{"formula": "double perovskite Ca₂FeReO₆", "xc": "DFT (r2SCAN)", "volume per atom [Å3/atom]": 11.4}
{"formula": "rock-salt lead(II) selenide", "sg": "Fm-3m", "case": "at a pressure of 4 GPa", "xc": "B3PW91", "calculated band gap [eV]": 0.88, "experimental value": "PbSe (halite, Fm-3m) at ambient pressure: band gap = 0.27 eV"}